First-principles data

Crystal, Symmetry, Method, Result
GaN2Ti3, P63/mmc, DFT (PBEsol), unit cell volume (Z = 2) 138.5 Å³
InN2Sc, I-42d, revTPSS, unit cell volume 244.0 Å³; number of formula units Z 4
BaPtAlIn, Cm, hybrid DFT (HSE06), unit cell volume (Z = 2) 215.4 Å³
CuDyPb, P63mc, hybrid DFT (HSE06), unit cell volume 135.4 Å³; number of formula units Z 2; volume per atom 22.57 Å³
Al4CuNiRu2, Pmmm, DFT (PBEsol), unit cell volume 102.3 Å³; number of formula units Z 1
InLaMgO6Si, I-4, hybrid DFT (HSE06), unit cell volume (20 atoms) 209.8 Å³
Ag5Ni, Cmmm, SevenNet-l3i5 (machine-learned potential), unit cell volume 203.4 Å³; number of atoms in the cell 12
AuInSn, R-3m, SevenNet-l3i5 (machine-learned potential), unit cell volume (hexagonal axes) 459.7 Å³; number of atoms in the cell 18; volume per atom 25.54 Å³
S5SeSn6, C2/m, PBEsol0, unit cell volume (24 atoms) 580.2 Å³
AgBa2Ga7, P-4m2, DFT (r2SCAN), unit cell volume (Z = 1) 225.8 Å³
F6InMgTlZn, F-43m, MS2, unit cell volume 549.8 Å³; number of formula units Z 4
Cs4PbMg3F12, R-3m, DFT (r2SCAN), unit cell volume (hexagonal axes) 1069 Å³; number of formula units Z 3
Al2SeSn, I-42d, DFT (r2SCAN), unit cell volume 430.6 Å³; number of atoms in the cell 16; volume per atom 26.91 Å³
Ta2VB4, Immm, PET-OMAD-S (machine-learned potential), unit cell volume 136.0 Å³; number of formula units Z 2; volume per atom 9.715 Å³
Al2As3CdCs, Ama2, r2SCAN+rVV10, unit cell volume (28 atoms) 744.5 Å³
SnTe4W, P3m1, optB88-vdW, unit cell volume 187.3 Å³; number of atoms in the cell 6